Simulation summary

Within r2SCAN, NbPd14Au (No. 123) is found to have an unscreened plasma frequency of 3.91 eV, an rms band velocity at the Fermi level of 3.37 ×10⁵ m/s, an interconnect figure of merit ρλ of 12.8 ×10⁻¹⁶ Ω m², a lowest plasma frequency ω_p of 3.31 eV, a ħω_p (max) of 4.18 eV and an electrical resistivity times electron mean free path (ρ·λ) for transport along the best axis of 11.9 ×10⁻¹⁶ Ω m².

ZrMoSi (No. 139) was studied in r2SCAN, where its Zr 4d orbital occupancy per atom equals 3.1, its normalized first moment of the occupied Zr 4d projected density of states about E_F equals -2.39 eV, its Mo 4d orbital occupancy per atom equals 5.3, its normalized first moment of the occupied Mo 4d projected density of states about E_F equals -3.06 eV, its Si 3p orbital occupancy per atom equals 3.0 and its normalized first moment of the occupied Si 3p projected density of states about E_F equals -3.48 eV.

Within HSE06 with spin–orbit coupling, p-type conduction in SrF4 (No. 12) is found to have a Seebeck coefficient at 300 K and a carrier concentration of 1e+18 cm⁻³ of 741 μV K⁻¹, a Seebeck coefficient at 300 K and a carrier concentration of 1e+19 cm⁻³ of 543 μV K⁻¹, a Seebeck coefficient at 300 K and a carrier concentration of 1e+20 cm⁻³ of 349 μV K⁻¹ and a Seebeck coefficient at 300 K and a carrier concentration of 1e+21 cm⁻³ of 181 μV K⁻¹.

Within r2SCAN, the NiAl2 (114) surface (No. 139) (spin-paired calculation) is found to have a work function φ of 4.6 eV.

Within r2SCAN, PdAu3Al (No. 12) is found to have an avg. Bader charge (Pd) of -0.51 e, an avg. Bader charge (Au) of -0.50 e and an avg. Bader charge (Al) of 2.02 e.

Na2PtI6 (R-3) (+3% uniaxial strain along [11-20], other dimensions held) was studied in PET-OMat-S+D3(BJ) (machine-learned potential), where its strain energy equals 2.700 meV per atom and its uniaxial stress (+ tensile, − compressive) equals 0.841 GPa.

Within a dielectric-dependent hybrid with spin–orbit coupling, the β-Al0.75In0.5Ga0.75O3–β-Al1.25In0.5Ga0.25O3 heterointerface, pseudomorphic on β-Al0.75In0.5Ga0.75O3(−201) (remark: this method failed a lab check: barrier for holes) is found to have a valence band discontinuity ΔE_v (positive if higher in β-Al0.75In0.5Ga0.75O3) of 0.217 eV.

Within r2SCAN+rVV10, amorphous Ge36Te35Se29 (at.%) (remark: a learned potential made the glass) is found to have a mean Born charge of Ge of 2.19 e, a mean Born charge of Se of -1.62 e and a mean Born charge of Te of -0.91 e.

Within r2SCAN, Cu12Fe17RuO40 (No. 2) is found to have a total magnetic moment per atom of 0.0 μB per atom.

Within r2SCAN, amorphous W78Ca22 (at.%) (remark: a learned potential made the glass; the alloy has partly unmixed) is found to have a harmonic lattice specific heat C_V at 100 K of 0.120 kJ/(kg K), a harmonic lattice specific heat C_V at 150 K of 0.141 kJ/(kg K), a harmonic lattice specific heat C_V at 200 K of 0.150 kJ/(kg K), a harmonic lattice specific heat C_V at 250 K of 0.155 kJ/(kg K), a harmonic lattice specific heat C_V at 300 K of 0.158 kJ/(kg K) and a harmonic lattice specific heat C_V at 400 K of 0.160 kJ/(kg K).

Within r2SCAN, FeAl2S4 (No. 121) is found to have an electric field gradient V_zz at S of -6.80 ×10²¹ V/m², a S quadrupolar asymmetry parameter η_Q of 0.52, a magnitude of C_Q(S) of 11.4 MHz and a highest zero-field quadrupole resonance frequency of the S nuclei of 5.96 MHz.

Within r2SCAN, Ba6PdPtIn (P312) is found to have an In 5s orbital occupancy per atom of 1.8, a normalized first moment of the occupied In 5s projected density of states about E_F of -5.11 eV, an In 5p orbital occupancy per atom of 3.1 and a normalized first moment of the occupied In 5p projected density of states about E_F of -0.86 eV.

Within r2SCAN, RbUBS4 (No. 11) is found to have a calculated direct gap E_g^dir of 0.68 eV and a calculated E_g^SOC of 0.57 eV.

Ta2Ni3Si Laves phase was studied in r2SCAN, where its crystallographic density D_x equals 12.21 g/cm^3, its decomposition energy (negative if stable) equals 19 meV per atom, its cohesion energy equals 6.26 eV atom⁻¹ and its N(E_F) equals 0.58 per eV per atom.

TiSe (No. 62) was studied in r2SCAN+DMFT at 600 K with a fixed double counting, paramagnetic, where its DMFT spectral gap in the paramagnetic state equals 0.0 eV, its ratio of the DMFT effective mass to the band mass equals 1.38, its instantaneous local moment from dynamical mean-field theory equals 1.599 μ_B and its long-time local moment from DMFT equals 0.22 μ_B.

MgRuGa (No. 38) was studied in PET-MAD-S 1.6 (machine-learned potential), where its arithmetic mean of the Voigt and Reuss shear moduli equals 70.14 GPa, its E_VRH equals 176.4 GPa, its Voigt-Reuss-Hill Poisson ratio ν_VRH equals 0.257, its isotropic aggregate V_P equals 5.413 km/s, its transverse acoustic velocity v_T in polycrystalline form equals 3.095 km/s and its elastic Debye temperature θ_D equals 417.5 K.

Within r2SCAN, Cs3Pb2(CO3)3I (No. 12) is found to have an elastic stiffness C11 of 19.0 GPa, an elastic stiffness C12 of 13.7 GPa, an elastic stiffness C13 of 9.2 GPa, an elastic stiffness C22 of 51.3 GPa, an elastic stiffness C23 of 11.5 GPa and an elastic stiffness C33 of 31.4 GPa.

K_Ba in Ba2NdSbO6 (No. 148) was studied in r2SCAN with HSE06 band edges, where its E_ZPL (electron capture, initial charge 0) equals 4.92 eV, its Franck–Condon relaxation energy on electron trapping by the 0 charge state equals 1.27 eV, its average phonon energy for electron capture in charge state 0 equals 52 meV, its lower bound to the Huang-Rhys S factor for electron capture at a centre in charge state 0 equals 24.2, its classical barrier for nonradiative electron capture in the 0 charge state equals 2.64 eV and its emission peak energy for radiative electron capture in charge state 0 equals 3.66 eV.

Ca2PtGaO6 (No. 148) was studied in MACE-MPA-0 (machine-learned potential), where its ω_max(Γ) of the simulation cell equals 646.1 cm-1.

Within r2SCAN, K2Co2PdSe4 (No. 69) is found to have a formation energy relative to the convex hull of 66 meV per atom, a cohesion energy of 3.50 eV atom⁻¹ and a crystallographic density D_x of 4.69 g/cm^3.

cubic double perovskite Ba2CaReO6 was studied in HSE06, where its calculated direct gap E_g^dir equals 1.26 eV.

Within vdW-DF-C09, cubic BaZrO3 (Pm-3m) is found to have an electron effective mass of 0.47 m_e.

K vacancy in K4SnO4 (P-1) (site 2i at 0.26 0.91 0.33, in the growth that favours it most) was studied in r2SCAN with HSE06 band edges (remark: further charges may be stable), where its formation energy at the VBM for charge state 0 equals 1.70 eV and its formation energy at the VBM for charge state -1 equals 3.20 eV.

Within r2SCAN+rVV10, SnTe3 (No. 123) is found to have a formation energy of -0.1 eV atom⁻¹.